{"compound": "CaZn2PAs", "space_group": "P2/m", "method": "DFT (PBEsol)", "unit cell volume (5 atoms) [Å³]": 105.9}
{"compound": "Sc2Hf5ZrN2", "space_group": "Amm2", "method": "DFT (PBEsol)", "unit cell volume [Å³]": 360.3, "number of atoms in the cell": 20, "volume per atom [Å³]": 18.02}
{"compound": "Li13Co6FeO20", "space_group": "Cm", "method": "r2SCAN+U", "unit cell volume [Å³]": 636.0, "number of formula units Z": 2}
{"compound": "BaSrAu4", "space_group": "C2/m", "method": "DFT (r2SCAN)", "unit cell volume [Å³]": 322.8, "number of atoms in the cell": 12, "volume per atom [Å³]": 26.90}